DFT results

With r²SCAN, we obtain for tetragonal CaCoNiGe2 (I-4m2) an energy above the convex hull of 0.0 meV atom⁻¹, an E_coh of 4.33 eV per atom, a density of states at the Fermi energy of 0.38 per eV per atom, an unenhanced Sommerfeld coefficient γ of 4.50 mJ/(mol K²) and a crystal density of 6.15 g/cm^3. With r²SCAN+U, we obtain for triclinic MgW4O12 (P1) a heat capacity Cv at 50 K of 42 J/(mol K), a heat capacity Cv at 100 K of 122 J/(mol K), a heat capacity Cv at 200 K of 248 J/(mol K), a heat capacity Cv at 298 K of 314 J/(mol K), a heat capacity Cv at 600 K of 388 J/(mol K) and a heat capacity Cv at 1000 K of 410 J/(mol K).